Task: estimate the r2SCAN shifted to the HSE06 gap result for Mg2Na2P3O9N in P213, no. 198.
Answer: absorption threshold for vertical transitions at α = 10 μm⁻¹ 8.72 eV, direct absorption coefficient at 589 nm 0.00 per μm and maximum theoretical PV efficiency for a 0.5-micrometer-thick absorber (direct absorption only) 0.0 %